[DFT (r2SCAN)] α-quartz GeO2 (space group P3121), Mg interstitial migration, doubly positive: energy barrier for migration along [0 0 1] = 0.14 eV, upper-bound estimate of the three-dimensional migration energy barrier = 1.58 eV
[CCSD(T) embedded in RPA+] β-Si3N4, Ga interstitial migration, singly positive (remark: In this method r2SCAN's two structures are level within 0.03 eV, so they probably aren't its own minimum and saddle, and its own barrier may be higher; this method missed its lab check): migration energy barrier in the [0 0 1] direction = 0.04 eV
[CCSD(T) embedded in RPA+] bulk 2H-WS2, N interstitial migration, net charge 0, unpaired electrons: 1 (remark: The program warned of gap_may_close and lost_moment; this method missed its lab check): migration barrier in the (0 0 1) plane = 2.86 eV
[r2SCAN on a learned potential's paths] perovskite LaScO3, O vacancy hopping, ion charge: -2, path: the easiest: diffusion energy barrier = 0.54 eV
[DFT (r2SCAN)] rutile SnO2, Cl interstitial migration, singly negative (remark: this method missed its lab check): migration energy barrier in the [0 0 1] direction = 0.20 eV
[r2SCAN on a learned potential's paths] CuZrTiSe4 (space group Imma), Cu migration by the vacancy mechanism, path: the easiest: diffusion energy barrier = 0.64 eV
[DFT (r2SCAN)] 3C-SiC, He interstitial migration, net charge 0 (remark: this method missed its lab check): three-dimensional diffusion barrier = 1.57 eV
[DFT (r2SCAN)] Ir (space group Fm-3m), Ru migration by the vacancy mechanism, fcc, on Ir's site, paired with a vacancy of Ir: three-dimensional migration energy = 2.81 eV, highest transition state energy for dopant hopping = 2.81 eV, Qd = 4.44 eV, vacancy formation energy = 1.58 eV, solute–vacancy pair binding energy (negative = repulsive) = -0.05 eV